Computed values

scheelite-type PbMoO4 | r2SCAN+rVV10 | unit cell volume (24 atoms) 352.6 Å³
Li3CuS2 (space group Ibam) | r2SCAN+rVV10 | unit cell volume (24 atoms) 379.0 Å³
Cd3Hg3Se2STe3 (space group Cm) | PBEsol | volume of the unit cell 738.3 Å³ | number of atoms in the cell 24
La5Pb3 (space group P63/mcm) | r2SCAN | cell volume (16 atoms) 567.7 Å³
SrCd2As2 (space group P-3m1) | PET-MAD-S 1.6 (machine-learned potential) | conventional cell volume (5 atoms) 129.1 Å³ | volume per atom 25.82 Å³
GaAl3As4 (space group P3m1) | rev-vdW-DF2 | unit cell volume 186.4 Å³ | number of formula units Z 1
Ga4GeTe7 (space group P-3m1) | rev-vdW-DF2 | conventional cell volume 323.2 Å³ | number of atoms in the cell 12 | volume per atom 26.93 Å³
GeSi6C (space group P3m1) | SG4 | unit cell volume 140.9 Å³ | number of atoms in the cell 8 | volume per atom 17.61 Å³
MgCdZn2O4 (space group P3m1) | PBEsol | unit cell volume 103.0 Å³ | number of atoms in the cell 8
TaHfC2 (space group P63mc) | PBE | unit cell volume 117.5 Å³ | number of atoms in the cell 8
rock-salt VN | revPBE (remark: doubtful: the cell's symmetry or starting geometry may have kept it from a lower structure) | unit cell volume 70.71 Å³ | number of atoms in the cell 8 | volume per atom 8.839 Å³
Ag3NbSe3Te (space group R3m) | PBEsol | volume of the conventional unit cell (hexagonal axes, Z = 3) 689.2 Å³
TaO (space group P4/nmm) | LDA | cell volume 44.34 Å³ | number of atoms in the cell 4
CuSnAs (space group P63mc) | HSE06 | conventional cell volume (6 atoms) 135.7 Å³ | volume per atom 22.62 Å³
AlB2N3 (space group P63mc) | LDA | volume of the unit cell (Z = 2) 86.72 Å³
MoO3 (space group P-1) | r2SCAN | volume of the conventional unit cell 427.8 Å³ | number of atoms in the cell 32